Simulation summary

manganese phosphide in Pnma by DFT (PBEsol) -> conventional cell volume (Z = 4) 91.66 Å³
H3SI in R3m by r2SCAN meta-GGA -> unit cell volume (hexagonal axes) 281.4 Å³, number of atoms in the cell 15, volume per atom 18.76 Å³
Mg2ZnAl intermetallic in P6_3/mmc by DFT-LDA -> cell volume V (Z = 2) 144.6 Å³, volume per atom 18.07 Å³
Co4P4TeSe3 in Pc by HSE06 hybrid DFT -> volume of the conventional unit cell 363.1 Å³, number of formula units Z 2
CuAl2NSe2 in I-4m2 by MS-B86bl -> conventional cell volume 207.1 Å³, number of formula units Z 2
Nd2InAl in P4/mmm by HSE06 hybrid DFT (remark: doubtful: the cell isn't fully relaxed) -> unit-cell volume 118.3 Å³, number of formula units Z 1
Nb2CSb MAX phase in P6_3/mmc by HISS -> cell volume 124.3 Å³, number of formula units Z 2
C12H22N2O3S in Pc by r2SCAN+rVV10 -> cell volume (Z = 2) 677.6 Å³, volume per atom 8.470 Å³
Ba2SeH2 in I4/mmm by DFT-LDA -> cell volume 224.1 Å³, number of formula units Z 2
tin dioxide in P3_221 by PW91 -> unit cell volume 152.8 Å³, number of formula units Z 3
Al2Rh4O9 in P-3c1 by HSE06 hybrid DFT -> unit-cell volume 293.7 Å³, number of formula units Z 2
Ni2SnBi intermetallic in P3m1 by DFT (PBEsol) -> cell volume (Z = 4) 283.8 Å³
SrCaPt6Ga4 intermetallic in P6/mmm by SevenNet-0 (machine-learned potential) -> unit cell volume 224.0 Å³, number of formula units Z 1
FeS in P4/nmm by DFT-LDA -> cell volume 60.63 Å³, number of atoms in the cell 4, volume per atom 15.16 Å³
cubic CaSiO3 perovskite in Pm-3m by HSE06 hybrid DFT -> volume of the conventional unit cell 45.40 Å³, number of formula units Z 1, volume per atom 9.079 Å³
BiNiO4 in I41md by HSE06 hybrid DFT -> unit cell volume 279.1 Å³, number of atoms in the cell 24
SnAl6 in C2/m by DFT (PBEsol) -> cell volume 250.3 Å³, number of formula units Z 2
CuIn2F8 in C2/m by r2SCAN meta-GGA -> unit-cell volume 277.4 Å³, number of atoms in the cell 22, volume per atom 12.61 Å³
Zn(N3)2 in P21/c by r2SCAN+rVV10 -> cell volume (28 atoms) 373.5 Å³, volume per atom 13.34 Å³
BaSiN2 in Cmce by r2SCAN meta-GGA -> unit cell volume 487.7 Å³, number of formula units Z 8
rubidium zinc phosphide RbZnP in P-6m2 by MACE-MPA-0 (machine-learned potential) -> unit cell volume 81.78 Å³, number of atoms in the cell 3, volume per atom 27.26 Å³
C32H34N4O10 in P-1 by r2SCAN+rVV10 -> conventional cell volume (Z = 1) 718.4 Å³
Ba2La4SO7 in R3m by r2SCAN meta-GGA -> unit cell volume (hexagonal axes) 909.1 Å³, number of atoms in the cell 42, volume per atom 21.65 Å³
ruthenium tantalum oxide RuTaO4 in C2/m by r2SCAN meta-GGA -> unit cell volume 269.3 Å³, number of formula units Z 4